Calculated properties

When the Zr-Nb-Sn-Pb compound Zr3Nb3Sn2Pb (P-62m) is calculated with DFT (r2SCAN), the volume of the conventional unit cell is 193.7 Å³ and the number of formula units Z is 1.
When CsTcCl6 (C2/c) is calculated with r2SCAN+rVV10, the volume of the conventional unit cell is 852.5 Å³ and the number of formula units Z is 4.
When IrAlF6 (iridium aluminum fluoride) (R-3) is calculated with mBEEF, the volume of the conventional unit cell (hexagonal axes) is 279.2 Å³ and the number of atoms in the cell is 24.
When the Nb-Pd compound Nb13Pd3 (R-3m) is calculated with DFT (r2SCAN), the volume of the conventional unit cell (hexagonal axes) is 830.9 Å³ and the number of atoms in the cell is 48.
We ran MACE-MPA-0 (machine-learned potential) on post-aragonite calcium carbonate and found that its volume of the conventional unit cell is 113.5 Å³ and its number of atoms in the cell is 10.
We ran RPBE+D3 on Al2TeSe (R3m) and found that its volume of the conventional unit cell (hexagonal axes) is 342.8 Å³ and its number of atoms in the cell is 12.
We ran DFT (r2SCAN) on the Ta-W-Co compound TaWCo6 (P-6m2) and found that its volume of the conventional unit cell is 93.92 Å³, its number of atoms in the cell is 8 and its volume per atom is 11.74 Å³.
We ran PET-MAD-S 1.6 (machine-learned potential) on antifluorite beryllium carbide and found that its volume of the conventional unit cell (Z = 4) is 80.97 Å³.